DFT results

[r2SCAN+rVV10] Al(SH)Se in Cm: in-plane conduction-band effective mass = 0.30 m₀, m*_DOS (electrons) = 1.1 m₀, effective conduction band density of states (300 K) = 2.9e+19 cm⁻³, gap to the next-higher conduction band = 1.24 eV, hole effective mass = 1.1 m₀, hole mass m_h along the layers = 0.77 m₀
[r2SCAN+rVV10] UGa2PbCl8 in P2/m: in-plane conduction-band effective mass = 18 m₀, m*_DOS (electrons) = 10 m₀, effective conduction band density of states (300 K) = 7.9e+20 cm⁻³, energy distance to the next-lowest conduction band with the same spin orientation = 0.02 eV, exchange splitting between the conduction band minima of the two spin channels = 0.80 eV, hole effective mass = 38 m₀
[r2SCAN+rVV10] InSbBr6 in C2: in-plane conduction-band effective mass = 1.1 m₀, m*_DOS (electrons) = 1.9 m₀, effective conduction band density of states (300 K) = 6.6e+19 cm⁻³, gap to the next-higher conduction band = 0.65 eV, hole effective mass = 1.9 m₀, hole mass m_h along the layers = 2.1 m₀
[r2SCAN+rVV10] PbHSe in P21/c: in-plane conduction-band effective mass = 0.16 m₀, m*_DOS (electrons) = 0.77 m₀, effective conduction band density of states (300 K) = 1.7e+19 cm⁻³, gap to the next-higher conduction band = 0.32 eV, hole effective mass = 0.24 m₀, hole mass m_h along the layers = 0.16 m₀
[r2SCAN+rVV10] chromyl fluoride in P21/c: in-plane conduction-band effective mass = 8.4 m₀, m*_DOS (electrons) = 14 m₀, effective conduction band density of states (300 K) = 1.3e+21 cm⁻³, gap to the next-higher conduction band = 0.00 eV, hole effective mass = 20 m₀, hole mass m_h along the layers = 19 m₀
[r2SCAN+rVV10] CuC3N7H4 in P-1: in-plane conduction-band effective mass = 14 m₀, m*_DOS (electrons) = 12 m₀, effective conduction band density of states (300 K) = 1e+21 cm⁻³, energy distance to the next-lowest conduction band with the same spin orientation = 0.00 eV, hole effective mass = 3.5 m₀, hole mass m_h along the layers = 6.2 m₀
[r2SCAN+rVV10] AgB12H12 in P-1: in-plane conduction-band effective mass = 1.6 m₀, m*_DOS (electrons) = 3.7 m₀, effective conduction band density of states (300 K) = 1.8e+20 cm⁻³, energy distance to the next-lowest conduction band with the same spin orientation = 0.00 eV, hole effective mass = 6.7 m₀, hole mass m_h along the layers = 4.6 m₀
[r2SCAN+rVV10] AgPSe3F6 in C2/m: in-plane conduction-band effective mass = 2.6 m₀, m*_DOS (electrons) = 2.7 m₀, effective conduction band density of states (300 K) = 1.1e+20 cm⁻³, gap to the next-higher conduction band = 0.16 eV, hole effective mass = 3.2 m₀, hole mass m_h along the layers = 2.6 m₀
[r2SCAN+rVV10] HgSb2F12 in P-1: in-plane conduction-band effective mass = 0.65 m₀, m*_DOS (electrons) = 0.74 m₀, effective conduction band density of states (300 K) = 1.6e+19 cm⁻³, gap to the next-higher conduction band = 2.40 eV, hole effective mass = 17 m₀, hole mass m_h along the layers = 27 m₀
[r2SCAN+rVV10] arsenic dioxide in Pc: in-plane conduction-band effective mass = 1.4 m₀, m*_DOS (electrons) = 2.1 m₀, effective conduction band density of states (300 K) = 7.7e+19 cm⁻³, gap to the next-higher conduction band = 0.38 eV, hole effective mass = 2.0 m₀, hole mass m_h along the layers = 2.8 m₀
[r2SCAN+U+rVV10] YCrI6 in C2: in-plane conduction-band effective mass = 3.3 m₀, m*_DOS (electrons) = 2.4 m₀, effective conduction band density of states (300 K) = 9.6e+19 cm⁻³, energy distance to the next-lowest conduction band with the same spin orientation = 0.09 eV, exchange splitting between the conduction band minima of the two spin channels = 1.60 eV, hole effective mass = 1.5 m₀
[r2SCAN+rVV10] RbMgAsS3 in P21/m: in-plane conduction-band effective mass = 0.32 m₀, m*_DOS (electrons) = 1.5 m₀, effective conduction band density of states (300 K) = 4.6e+19 cm⁻³, gap to the next-higher conduction band = 0.90 eV, hole effective mass = 1.2 m₀, hole mass m_h along the layers = 0.86 m₀